PbNb₅Se₈ [C2/m] was studied in r²SCAN, where its density equals 7.31 g/cm³, its energy above competing phases equals 87 meV/atom, its cohesive energy equals 4.84 eV/atom and its states at Fermi level equals 0.33 per eV per atom.
Within r²SCAN, Mn₃Ge [I4mm] is found to have a density of 7.16 g/cm³.
Experiment gives CsO2 (C11a, I4/mmm) a density of 3.77 g/cm³. Within r²SCAN, CsO2 [C2/m] is found to have a density of 3.88 g/cm³, an energy above competing phases of -81 meV/atom and a cohesive energy of 3.08 eV/atom.
Within r²SCAN, Y₆FeAs₂ [Pmc2₁] is found to have a density of 5.41 g/cm³.
Within r2SCAN+U, mullite-type YMn₂O₅ is found to have a density of 5.28 g/cm³ and an energy above competing phases of -46 meV/atom.
Within r²SCAN, V₁₀Mo [C2/m] is found to have a density of 6.73 g/cm³.
Within r²SCAN, YFe₂Co₂B [Cmm2] is found to have a density of 7.10 g/cm³.
Within r²SCAN, Ni₆₈Ti₁₂Ta₁₁N₉ glass (remark: a learned potential made the glass) is found to have a density of 9.52 g/cm³.